compound; symmetry; system; theory; remark; result
Y6NiBr10; P-1, triclinic; valence-band holes; r²SCAN+SOC; The undoped crystal's own electrons and holes change the coefficient by 10 μV/K or more up to 10¹⁹ per cm³ at 600 K and up to 10²⁰ at 900 K, and the second set's often at heavier doping and lower temperature too. Those values, of which some even have their sign reversed, hang on the gap, and on giving electrons and holes the same relaxation time. r2SCAN usually makes a gap too narrow. HSE06 gives these bands a gap of 0.86 eV; "Seebeck coefficient S at T = 900 K and doping concentration 1e+18 cm⁻³ -247 uV/K; Seebeck coefficient S at T = 900 K and doping concentration 1e+19 cm⁻³ -124 uV/K; Seebeck coefficient S at T = 900 K and doping concentration 1e+20 cm⁻³ 284 uV/K; Seebeck coefficient S at T = 900 K and doping concentration 1e+21 cm⁻³ 138 uV/K"
ordered AlSb0.25As0.75; P-43m, cubic; negative charge carriers (e⁻); r²SCAN+SOC; -; "Seebeck coefficient S at T = 900 K and doping concentration 1e+18 cm⁻³ -446 uV/K; Seebeck coefficient S at T = 900 K and doping concentration 1e+19 cm⁻³ -260 uV/K; Seebeck coefficient S at T = 900 K and doping concentration 1e+20 cm⁻³ -108 uV/K"
Na2TiOS2; P21/c, monoclinic; valence-band holes; r²SCAN+SOC; -; "Seebeck coefficient S at T = 900 K and doping concentration 1e+18 cm⁻³ 824 uV/K; Seebeck coefficient S at T = 900 K and doping concentration 1e+19 cm⁻³ 626 uV/K; Seebeck coefficient S at T = 900 K and doping concentration 1e+20 cm⁻³ 428 uV/K; Seebeck coefficient S at T = 900 K and doping concentration 1e+21 cm⁻³ 232 uV/K"
Sr4BiSbO; I4mm, tetragonal; valence-band holes; HSE06+SOC; -; "Seebeck coefficient S at T = 900 K and doping concentration 1e+18 cm⁻³ 565 uV/K; Seebeck coefficient S at T = 900 K and doping concentration 1e+19 cm⁻³ 371 uV/K; Seebeck coefficient S at T = 900 K and doping concentration 1e+20 cm⁻³ 189 uV/K; Seebeck coefficient S at T = 900 K and doping concentration 1e+21 cm⁻³ 60 uV/K"
FeGeS; P21/c, monoclinic; negative charge carriers (e⁻); r²SCAN+SOC; The undoped crystal's own electrons and holes change the coefficient by 10 μV/K or more up to 10¹⁹ per cm³ at 600 K and up to 10²⁰ at 900 K, and the second set's often at heavier doping and lower temperature too. Those values hang on the gap, and on giving electrons and holes the same relaxation time. r2SCAN usually makes a gap too narrow; "Seebeck coefficient S at T = 900 K and doping concentration 1e+18 cm⁻³ -154 uV/K; Seebeck coefficient S at T = 900 K and doping concentration 1e+19 cm⁻³ -178 uV/K; Seebeck coefficient S at T = 900 K and doping concentration 1e+20 cm⁻³ -286 uV/K; Seebeck coefficient S at T = 900 K and doping concentration 1e+21 cm⁻³ -184 uV/K"
barium tetragermanate-type BaSi4O9; P321, trigonal; valence-band holes; r²SCAN+SOC; -; "Seebeck coefficient S at T = 900 K and doping concentration 1e+18 cm⁻³ 780 uV/K; Seebeck coefficient S at T = 900 K and doping concentration 1e+19 cm⁻³ 582 uV/K; Seebeck coefficient S at T = 900 K and doping concentration 1e+20 cm⁻³ 384 uV/K; Seebeck coefficient S at T = 900 K and doping concentration 1e+21 cm⁻³ 188 uV/K"
LaBiO3; R-3, rhombohedral; valence-band holes; r²SCAN+SOC; -; "Seebeck coefficient S at T = 900 K and doping concentration 1e+18 cm⁻³ 791 uV/K; Seebeck coefficient S at T = 900 K and doping concentration 1e+19 cm⁻³ 593 uV/K; Seebeck coefficient S at T = 900 K and doping concentration 1e+20 cm⁻³ 395 uV/K; Seebeck coefficient S at T = 900 K and doping concentration 1e+21 cm⁻³ 200 uV/K"
LaBiO4; I41/a, tetragonal; valence-band holes; HSE06+SOC; -; "Seebeck coefficient S at T = 900 K and doping concentration 1e+18 cm⁻³ 867 uV/K; Seebeck coefficient S at T = 900 K and doping concentration 1e+19 cm⁻³ 669 uV/K; Seebeck coefficient S at T = 900 K and doping concentration 1e+20 cm⁻³ 470 uV/K; Seebeck coefficient S at T = 900 K and doping concentration 1e+21 cm⁻³ 272 uV/K"
yttrium(III) fluoride (YF3); P-3c1, trigonal; valence-band holes; HSE06+SOC; -; "Seebeck coefficient S at T = 900 K and doping concentration 1e+18 cm⁻³ 828 uV/K; Seebeck coefficient S at T = 900 K and doping concentration 1e+19 cm⁻³ 630 uV/K; Seebeck coefficient S at T = 900 K and doping concentration 1e+20 cm⁻³ 432 uV/K; Seebeck coefficient S at T = 900 K and doping concentration 1e+21 cm⁻³ 240 uV/K"
CuMg14AlO16; Pmmm, orthorhombic; valence-band holes; HSE06+SOC; -; "Seebeck coefficient S at T = 900 K and doping concentration 1e+18 cm⁻³ 735 uV/K; Seebeck coefficient S at T = 900 K and doping concentration 1e+19 cm⁻³ 536 uV/K; Seebeck coefficient S at T = 900 K and doping concentration 1e+20 cm⁻³ 337 uV/K; Seebeck coefficient S at T = 900 K and doping concentration 1e+21 cm⁻³ 128 uV/K"
CdIn4P4S; R3m, rhombohedral; negative charge carriers (e⁻); HSE06+SOC; -; "Seebeck coefficient S at T = 900 K and doping concentration 1e+18 cm⁻³ -354 uV/K; Seebeck coefficient S at T = 900 K and doping concentration 1e+19 cm⁻³ -173 uV/K"
PrPdP; P63/mmc, hexagonal; negative charge carriers (e⁻); r²SCAN+SOC; The undoped crystal's own electrons and holes change the coefficient by 10 μV/K or more up to 10²¹ per cm³ at 300 K, up to 10²¹ at 600 K and up to 10²¹ at 900 K, and the second set's often at heavier doping and lower temperature too. Those values hang on the overlap, and on giving electrons and holes the same relaxation time. r2SCAN can close a real gap. In the DFT code and without spin-orbit coupling, HSE06 gives these bands no gap; "Seebeck coefficient S at T = 900 K and doping concentration 1e+18 cm⁻³ -14 uV/K; Seebeck coefficient S at T = 900 K and doping concentration 1e+19 cm⁻³ -14 uV/K; Seebeck coefficient S at T = 900 K and doping concentration 1e+20 cm⁻³ -14 uV/K; Seebeck coefficient S at T = 900 K and doping concentration 1e+21 cm⁻³ -18 uV/K"